Computed values

At the r²SCAN level, hexagonal MgBa3Te4 in No. 194 shows a total spin moment per formula unit of 0.00 μB.
According to r²SCAN, cubic PtTbAs in No. 216 (remark: another spin order may be lower) has a total spin moment per formula unit of 6.00 μB.
At the r²SCAN level, Ti2W in P-3m1 shows a total spin moment per formula unit of 0.00 μB.
According to r²SCAN, V4AuGa in Cmmm has a total spin moment per formula unit of 0.00 μB.
According to r2SCAN+rVV10, cubic BiK3Se3 in No. 198 has a total spin moment per formula unit of 0.00 μB.
At the r2SCAN+rVV10 level, Sc2Se3 in Fddd shows a total spin moment per formula unit of 0.00 μB.
At the LAK level, rhombohedral VSi4C5 in No. 160 (remark: another spin order may be lower) shows a total spin moment per formula unit of 1.00 μB.
At the r²SCAN level, FeCo2Sn3 in Pmma shows a total spin moment per formula unit of 0.00 μB.
At the r²SCAN level, orthorhombic AuSc2 in No. 62 shows a total spin moment per formula unit of 0.00 μB.
At the r2SCANh level, monoclinic Zn4La6O13 in No. 8 shows a total spin moment per formula unit of 0.00 μB.
At the r²SCAN level, rhombohedral CrMn3Se6 in No. 148 shows a total spin moment per formula unit of 15.0 μB.
According to LAK, tetragonal AgCoCa2 in No. 123 (remark: another spin order may be lower) has a total spin moment per formula unit of 0.58 μB.
According to r2SCAN+rVV10, cubic NiCs2Cl6 in No. 225 has a total spin moment per formula unit of 0.00 μB.
According to HSE, orthorhombic Ni5Mn in No. 65 has a total spin moment per formula unit of 7.99 μB.
According to HSE12s, trigonal Ir2CaO6 in No. 162 (remark: other calculations of this phase find no net moment) has a total spin moment per formula unit of 3.98 μB.
According to r²SCAN, tetragonal ZnLa4Ca in No. 123 has a total spin moment per formula unit of 0.00 μB.
At the PBE+U level, orthorhombic Mn2Lu2O5 in No. 55 shows a total spin moment per formula unit of 0.00 μB.
According to AM05, AgMnZnAsTe4 in I-4 (remark: another spin order may be lower) has a total spin moment per formula unit of 5.00 μB.
According to DFT-LDA, Co5NiGe3Si3 in Imm2 (remark: another spin order may be lower) has a total spin moment per formula unit of 1.39 μB.
At the r²SCAN level, monoclinic Al2SiO5 in No. 11 shows a total spin moment per formula unit of 0.00 μB.
According to GGA-PBEsol, rhombohedral Ni3S2 in No. 155 has a total spin moment per formula unit of 0.00 μB.
According to rev-vdW-DF2, testibiopalladite (PdSbTe) has a total spin moment per formula unit of 0.00 μB.
At the r2SCAN+rVV10 level, monoclinic NbNaO2F2 in No. 14 shows a total spin moment per formula unit of 0.00 μB.
According to r²SCAN, L12-ordered Ni3Co has a total spin moment per formula unit of 4.18 μB.
According to r²SCAN, MnAuF6 in I4/mmm has a total spin moment per formula unit of 0.00 μB.
According to r²SCAN, rhombohedral Ac2PBr in No. 166 has a total spin moment per formula unit of 0.00 μB.
At the r2SCAN+rVV10 level, tetragonal CdCs2GeTe4 in No. 121 shows a total spin moment per formula unit of 0.00 μB.
According to r²SCAN, cubic InRhNb6 in No. 200 has a total spin moment per formula unit of 0.00 μB.
According to r2SCAN+U, ZnCrSi4O10 in P4/ncc has a total spin moment per formula unit of 0.00 μB.
At the revPBE level, monoclinic Cu2SnCdO4 in No. 5 (remark: doubtful: the run may have ended in a false, metastable or unconverged electronic or spin state) shows a total spin moment per formula unit of 0.01 μB.
At the r²SCAN level, KMnF4 in Fdd2 shows a total spin moment per formula unit of 4.00 μB.
According to GGA-PBEsol, tetragonal Al5Ni2Co2Ir in No. 99 (remark: another spin order may be lower) has a total spin moment per formula unit of 1.05 μB.